Calculated properties

Formula; Symmetry; Case; Theory; Remark; Substitution energy [eV]
In2GaAs2Sb; P1, no. 1; gallium-site tin (next to 3 As and 1 Sb), 1 out of 6; r²SCAN+rVV10+SOC; doubtful: it includes the strain energy of another functional's geometry; 0.93
Cu2HgGeS3Se; Cm; As substituting for Se, 1 in 4; r²SCAN+SOC; doubtful: it includes the strain energy of another functional's geometry; 0.91
Sc5GaN6; Pmmm, no. 47; nitrogen-site oxygen (site 2 of 4), 1 out of 24; DFT (r2SCAN); -; -3.02
NbNiB; P-62m, no. 189; nickel-site iron, 1 out of 9; DFT (r2SCAN); -; 0.15
LaPt6Ga4; P-6m2, no. 187; gallium-site lithium (9-fold site), 1 out of 12; MACE-MPA-0 (machine-learned potential); -; 0.49
RaAgSF; P4/nmm, no. 129; silver-site mercury, 1 out of 8; N12; -; 1.03
MnNi5P; P4/mmm, no. 123; nickel-site platinum (11-fold site), 1 out of 20; SevenNet-l3i5 (machine-learned potential); -; 0.08
CsKIn2Pb2; P4mm, no. 99; potassium-site calcium, 1 out of 4; hybrid DFT (HSE06); doubtful; -0.34
Na2Li2CaBi2; R-3m; Sn substituting for Bi, 1 in 8; DFT-PBEsol; -; 0.99
MgTe2; Pnnm, no. 58; tellurium-site selenium, 1 out of 32; PET-OMat-S (machine-learned potential); -; -0.28
K2Cr2O7; C2/c, no. 15; chromium-site tungsten, 1 out of 8; rSCAN; doubtful: it includes the strain energy of another functional's geometry; -1.98